Computed values

* NbHfCN (P3m1): r²SCAN+rVV10 cell volume 45.44 Å³, number of formula units Z 1
* B6N5Sb (Cm): GFN1-xTB (tight binding) (remark: doubtful: it relaxed to a cell whose proportions differ from the given one's by over 8%) unit cell volume 274.8 Å³, number of formula units Z 2
* tantalum monophosphide (P-62m): DFT-LDA cell volume V 103.2 Å³, number of atoms in the cell 6
* Mn5Hf4Y (P4/mmm): r2SCAN meta-GGA unit-cell volume 177.2 Å³, number of formula units Z 1
* Cs2CoPdO4 (C2/m): r²SCAN+U+rVV10 conventional cell volume (Z = 2) 353.8 Å³
* Zn4Cd2SeTe5 (P3m1): PET-OMat-S (machine-learned potential) cell volume V (Z = 1) 368.8 Å³
* Al2Ca5Sb6 (Pbam): r²SCAN+rVV10 unit cell volume (26 atoms) 751.7 Å³
* CuMgPBr (P4/mmm): r2SCAN meta-GGA cell volume V 73.77 Å³, number of formula units Z 1
* Sr2CuSbI2 (R3m): r²SCAN+rVV10 cell volume V (hexagonal axes) 625.5 Å³, number of formula units Z 3
* ZnPbSeTe (Fmmm): DFT (PBEsol) volume of the conventional unit cell 867.8 Å³, number of atoms in the cell 32
* Ti3ON (C2/m): r2SCAN meta-GGA unit cell volume 223.6 Å³, number of formula units Z 4
* MgCd2Hg3Se6 (P3m1): SevenNet-l3i5 (machine-learned potential) cell volume V (12 atoms) 359.4 Å³
* KHgNO3Cl2 (P63/mmc): SevenNet-l3i5 (machine-learned potential) cell volume V 340.6 Å³, number of atoms in the cell 16
* La2SrBa3O6 (C2): MACE-MPA-0 (machine-learned potential) cell volume V (24 atoms) 480.7 Å³
* Pd5Pt2 (C2/m): r2SCAN meta-GGA volume of the unit cell (14 atoms) 210.6 Å³, volume per atom 15.04 Å³
* CdRh2Se4 (Fd-3m): r2SCAN meta-GGA cell volume V 1224 Å³, number of atoms in the cell 56